Simulation summary

## monoclinic Pt3Si, Au_{Si}, 1 out of 8
DFT (PBEsol) results
substitution energy: 3.13 eV

## Nb3S4 (P-3m1), Sb substituting for Nb (site 1 of 2), 1 in 12
r²SCAN+D3(BJ) results
substitution energy: 4.73 eV

## stibnite (Sb2S3), Se_{S} (2-fold site), 1 out of 24
r²SCAN+D3(BJ) results
substitution energy: 0.19 eV

## Al2B5N7 (C2), Pb_{Al}, 1 out of 6
r²SCAN+rVV10 results
substitution energy: 10.30 eV

## D022 Al3Nb, Rh_{Nb}, 1 out of 9
DFT (PBEsol) results
substitution energy: 0.29 eV

## Cu2InGaTe4 (I-42m), Cd substituting for In, 1 in 4
HSE06 hybrid DFT results
remark: doubtful: it includes the strain energy of another functional's geometry
substitution energy: 0.54 eV

## Ga7PAs5Sb (P1), Pb_{Ga} (site 3 of 7), 1 out of 14
r²SCAN+D3(BJ) results
remark: doubtful: it includes the strain energy of another functional's geometry
substitution energy: 1.78 eV

## PbSi3 (P-4m2), Ga_{Pb}, 1 out of 8
LAK results
remark: doubtful: it includes the strain energy of another functional's geometry
substitution energy: -0.96 eV

## SnMoNb6 (Pm-3), Pb_{Sn}, 1 out of 4
HSE06 hybrid DFT results
remark: doubtful: it includes the strain energy of another functional's geometry
substitution energy: 1.02 eV

## Mo8TaTi3 (Immm), W_{Mo} (next to 4 Mo, 1 Ta and 3 Ti), 1 out of 24
vdW-DF2 results
substitution energy: 0.12 eV

## GaPSe4 (P-1), S_{Se} (site 2 of 4), 1 out of 24
HSE06+D3(BJ) results
substitution energy: -0.40 eV

## GaPd2RhSc4 (R-3m), In_{Ga}, 1 out of 4
r2SCAN meta-GGA results
substitution energy: 0.46 eV

## BeTe (R-3m), Bi substituting for Te, 1 in 26
DFT-LDA results
remark: doubtful: it includes the strain energy of another functional's geometry
substitution energy: 1.93 eV

## FeLa2LiO6 (R-3), Y_{La}, 1 out of 8
r²SCAN+rVV10 results
remark: not the ground state
substitution energy: 0.43 eV

## Sn5Ge2Si5 (Pm), Ga substituting for Sn (next to 1 Ge and 3 Sn), 1 in 10
r²SCAN+SOC results
remark: doubtful: it includes the strain energy of another functional's geometry
substitution energy: -0.38 eV

## PbB2Se4 (I422), Sb substituting for Se, 1 in 16
DFT-LDA results
remark: doubtful: it includes the strain energy of another functional's geometry
substitution energy: 2.13 eV

## Ti2WZr2C5 (R-3m), P_{C} (next to 6 Ti), 1 out of 20
PET-MAD-S 1.6 (machine-learned potential) results
substitution energy: 0.04 eV

## Ga7As2Sb5 (I-4m2), Te substituting for Sb (site 3 of 3), 1 in 10
r2SCAN meta-GGA results
substitution energy: 0.47 eV

## TaSrBa2O6 (P21/c), F_{O} (site 2 of 3), 1 out of 24
HSE06 hybrid DFT results
substitution energy: -4.54 eV

## Sr6SeTe5 (C2/m), Bi substituting for Te (site 1 of 3), 1 in 15
AM05 results
remark: doubtful: it includes the strain energy of another functional's geometry
substitution energy: 2.74 eV

## La3CaSe4 (Cmmm), S_{Se} (next to 2 Ca and 4 La), 1 out of 16
r²SCAN+D3(BJ) results
remark: doubtful: it includes the strain energy of another functional's geometry
substitution energy: -0.40 eV

## scheelite-type BaMoO4 (I41/a), Mn substituting for Mo, 1 in 4
HSE06 hybrid DFT results
substitution energy: 5.12 eV

## spinel MgV2O4 (Fd-3m), Cr substituting for Mg, 1 in 4
DFT-LDA results
remark: not the ground state; doubtful: it includes the strain energy of another functional's geometry
substitution energy: 3.48 eV

## pyrite-type ZnO2, Cd_{Zn}, 1 out of 16
r2SCAN meta-GGA results
substitution energy: 0.95 eV